Simulation summary

[r2SCAN] NiSbAs (space group P2₁3, #198): density = 7.81 g/cm³, energy above competing phases = 38 meV/atom, cohesive energy = 3.54 eV/atom, states at Fermi level = 0.27 per eV per atom
[r2SCAN with HSE06 band edges] scheelite ZrGeO₄, Nb atom occupying a Zr lattice site (Nb_Zr): transition level above valence band (+1/0) = 3.60 eV, transition level below conduction band (+1/0) = 2.18 eV
[r2SCAN shifted to the HSE06 gap] K₃NdSi₂O₇ (space group P6₃/mcm, #193) (remark: 4f levels left out): onset of direct absorption at 1 per μm = 6.14 eV, calculated onset above band gap = 1.02 eV, onset of direct absorption at 10 per μm = 7.24 eV, direct absorption at 589 nm = 0.00 per μm, efficiency of an ideal solar cell 0.5 μm thick by direct absorption = 0.0 %
[r2SCAN] YTi₂Zn₉ intermetallic (space group R3̄m, #166): mean Bader basin volume (Y) = 15.9 Å³, mean Bader basin volume (Ti) = 13.2 Å³, mean Bader basin volume (Zn) = 16.1 Å³
[r2SCAN] Sc₃Pt₂Zn₉ intermetallic (space group Immm, #71): reflectance (450 nm) = 47 %, reflectance (550 nm) = 59 %, reflectance (633 nm) = 62 %, reflectance (650 nm) = 63 %
[r2SCAN] ScNiRhPt intermetallic (space group Pmmm, #47): mean Bader basin volume (Sc) = 9.2 Å³, mean Bader basin volume (Ni) = 12.2 Å³, mean Bader basin volume (Rh) = 17.0 Å³, mean Bader basin volume (Pt) = 19.5 Å³
[r2SCAN] tantalum manganese iron boride Ta₂MnFe₅B₂ (space group P4/mbm, #127): resistivity times mean free path along worst axis = 25.1 ×10⁻¹⁶ Ω m²
[PBEsol + spin-orbit coupling] scandium zirconium iridium telluride Sc₃Zr₃IrTe₂ (space group P6̄2m, #189): resistivity at 300 K = 91.0 μΩ cm
[HSE06] ZrNi₂Al₅ intermetallic (space group I4/mmm, #139): calculated band gap = 0.00 eV
[r2SCAN] ScCoPdGa intermetallic (space group F4̄3m, #216): largest spin moment within a sphere = 1.56 μB
[r2SCAN] RuMo2Se4 (space group P1): hole mass (at 16° from [011]) = 1.8 m_e, hole mass (at 3° from a) = 1.8 m_e, hole mass (at 16° from [01−1]) = 2.5 m_e
[r2SCAN] europium palladium germanide EuPdGe₃ (space group I4mm, #107): shear modulus = 31.7 GPa, Young's modulus = 84.6 GPa, Poisson ratio = 0.34, density = 7.87 g/cm³, hydrostatic bulk modulus = 85.9 GPa, universal anisotropy index = 0.10
[r2SCAN+rVV10] cubic RbI(100)/cubic Si(110) interface, fit 2: work of separation = 0.288 J/m², shortest distance across = 2.65 Å, interface dipole = -1.52 eV
[r2SCAN] La3WO6Cl3 (space group P63/m), at 600 K: cubic forces at classical thermal displacements percent of harmonic = 20, four phonon percent of heat carrying phonons scattering = 9, tunnelling percent of conductivity = 22
[r2SCAN] Sr₃Ag₂Au₉ intermetallic (space group Immm, #71) (remark: metallic, and in good metals electrons carry most of the heat): bulk over shear modulus = 3.83, longitudinal sound speed = 3.01 km/s, transverse sound speed = 1.33 km/s, mean sound speed = 1.50 km/s, Debye temperature = 158 K, minimum lattice thermal conductivity = 0.40 W/(m K)
[r2SCAN] ZrNbSi₂Bi₂ (space group P4mm, #99), uniaxial strain ∥ [001]: +2.4%: density of states within about 0.2 eV of the Fermi level = 0.296 states/eV per atom, energy relative to the unstrained cell = 4.213 meV/atom, uniaxial stress, positive in tension = 2.728 GPa
[HSE06] strontium manganese hafnium nitride SrMnHf₂N₄ (space group Cmcm, #63): calculated band gap = 0.50 eV
[r2SCAN+rVV10] potassium gold uranium selenide K₂AuU₂Se₆ (space group C2/m, #12): energy above hull = 97 meV/atom, cohesive energy = 4.31 eV/atom, density = 5.88 g/cm³, formation energy with spin-orbit coupling = -1.240 eV/atom
[r2SCAN+rVV10] strontium nickel antimonide SrNiSb (space group C2/m, #12): plasma frequency = 3.10 eV, rms Fermi velocity = 3.76 ×10⁵ m/s, resistivity times mean free path = 22.6 ×10⁻¹⁶ Ω m², lowest plasma frequency = 1.44 eV, highest plasma frequency = 4.01 eV, resistivity times mean free path along best axis = 16.7 ×10⁻¹⁶ Ω m²
[r2SCAN] ZnGaON (space group Pmc21): largest shear thickness coupling k2 = 3.8 %, largest clamped film e31f = 0.86 C/m², largest harvesting figure = 7.3 GPa
[r2SCAN] SrAg₄Bi intermetallic (space group F4̄3m, #216): calculated band gap with spin-orbit coupling = 0.00 eV
[r2SCAN] PdSn(BO₃)₂ (space group P1̄, #2): electrons per atom (filled shells, B 2p) = 1.0, band centre from the valence band top (filled shells, B 2p) = -6.07 eV, electrons per atom (filled shells, O 2p) = 4.9, band centre from the valence band top (filled shells, O 2p) = -4.61 eV
[r2SCAN shifted to the HSE06 gap] KZn₂(BO₃)Br₂ (space group R32, #155): onset of direct absorption at 1 per μm = 5.43 eV, calculated onset above band gap = 0.02 eV, onset of direct absorption at 10 per μm = 6.14 eV, direct absorption at 589 nm = 0.00 per μm, efficiency of an ideal solar cell 0.5 μm thick by direct absorption = 0.0 %
[PBE] praseodymium hydride PrH₂ (space group Fm3̄m, #225): formation energy = -0.61 eV/atom [observed: formation enthalpy -47.4 kcal/mol, or -0.685 eV/atom (298 K)]
[HSE06] alpha-Al₂O₃, pair made of interstitial O and interstitial O (Oᵢ–Oᵢ): metastable transition level above valence band (0/-1) = 4.63 eV, metastable transition level below conduction band (0/-1) = 3.47 eV, metastable transition level above valence band (-1/-2) = 3.49 eV, metastable transition level below conduction band (-1/-2) = 4.61 eV, metastable transition level above valence band (-2/-3) = 5.13 eV, metastable transition level below conduction band (-2/-3) = 2.97 eV
[BEEF-vdW] Ce₃Ga₃Ge₂O₁₀S₃ (space group P6̄2c, #190): volume = 16.2 Å³/atom
[r2SCAN] Ti₂TaNb₈ intermetallic (space group C2/m, #12): colour CIELAB (L*) = 78, colour CIELAB (a*) = 3, colour CIELAB (b*) = 1, colour CIELAB (C*) = 3
[r2SCAN+U] rubidium uranium plutonium oxide Rb₂UPuO₆ (space group Fm3̄m, #225): volume = 16.3 Å³/atom
[r2SCAN+D3(BJ)-ATM] CuAl7 (space group Fm-3m), neutral Al vacancy (next to 10 Al and 2 Cu), 64-atom cell, Al-rich: formation energy = 1.00 eV
[PBEsol] MnFe₂Pt₉ intermetallic (space group P4/mmm, #123) (remark: not the ground state): volume = 14.4 Å³/atom
[r2SCAN] La4Ni3Pd (space group Pmm2): electrons per atom (filled shells, Pd 4d) = 9.2, band centre from the Fermi level (filled shells, Pd 4d) = -3.59 eV
[r2SCAN] cesium plutonium oxide Cs₂PuO₃ (space group Cmc2₁, #36): sizes of spin moments (with spin-orbit coupling, Pu) = 3.06 μB